Simulation summary

r²SCAN predicts that BaPt2S3 [P41212, #92] has a u_rms of Ba along c at 298 K of 0.107 angstrom, a root-mean-square displacement of barium perpendicular to the c axis at 298 K of 0.160 angstrom, a u_rms of Pt along c at 298 K of 0.081 angstrom, a root-mean-square displacement of platinum perpendicular to the c axis at 298 K of 0.098 angstrom, a u_rms of S along c at 298 K of 0.089 angstrom and a root-mean-square displacement of sulfur perpendicular to the c axis at 298 K of 0.122 angstrom.

r²SCAN predicts that NiPdAs [P4/nmm] has a mean ε2 over 800–2500 nm (interband only, no Drude term) of 26.

r²SCAN gives V10Si6C [P-31m, #162] (remark: metallic, and in good metals electrons carry most of the heat) a ratio of bulk modulus to shear modulus of 1.46, a longitudinal speed of sound of 8.65 km s⁻¹, a shear wave velocity of 5.17 km s⁻¹, a mean acoustic wave velocity of 5.72 km s⁻¹, a Debye temperature (Θ_D) of 738 K and a minimum lattice thermal conductivity κ_min of 2.0 W m-1 K-1.

PET-OMat-S (machine-learned potential) gives Hf5AgIn4 [P4/mmm, #123] (remark: without LO-TO splitting) a top zone-centre optical mode of 160 1/cm.

r²SCAN gives Y2Cu2Al3 [C2/m, #12] an elastic stiffness constant C46 of -6.0 GPa.

r2SCAN+rVV10 gives amorphous zirconium aluminum oxynitride (Zr0.61Al0.39O0.829N0.651) (remark: a learned potential made the glass; this method failed its lab check; its conductivities tend to be low) a κ_AF at 100 K of 0.456 W m-1 K-1, a κ_AF at 150 K of 0.657 W m-1 K-1, a κ_AF at 200 K of 0.807 W m-1 K-1, a κ_AF at 250 K of 0.916 W m-1 K-1, a κ_AF at 400 K of 1.10 W m-1 K-1 and a κ_AF at 500 K of 1.15 W m-1 K-1.

HSE06 gives Ca2MgAg4Ga3 [P-4m2] (remark: doubtful: it includes the strain energy of another functional's geometry) a ΔH_f of -0.26 eV atom⁻¹.

PET-OMAD-S (machine-learned potential) predicts that In4S5Te [C2/m] has a bulk elastic modulus of 45 GPa.

r2SCAN+rVV10 with HSE06 band edges predicts that the As self-interstitial in As2Se3 [C2/m, #12] (remark: further charges may be stable) has a zero-phonon line energy E_ZPL for capture of a hole by the defect with charge +1 of 0.72 eV.

r2SCAN+rVV10 with HSE06 band edges gives F on S's site in Sb2S3 [P-1] (site 2i at 0.06 0.09 0.38) an ε(0/1+) − E_v of 1.41 eV, an E_c − ε(0/1+) of 1.03 eV, an ε(1-/0) − E_v of 1.60 eV and an E_c − ε(1-/0) of 0.84 eV.

r2SCAN+rVV10 gives Cu2HgGeTe3S [Cm, #8] an average phonon frequency of 135 1/cm, a Debye temp. (from avg. phonon frequency) of 260 K, a widest phononic band gap of 33 1/cm, a zero-point energy of 25.2 meV atom⁻¹ and a c_v at 298 K of 0.234 kJ/(kg K).

BLYP gives SrCa4S5 [C2/m] (remark: doubtful: it includes the strain energy of another functional's geometry) a ΔH_f of -2.26 eV atom⁻¹.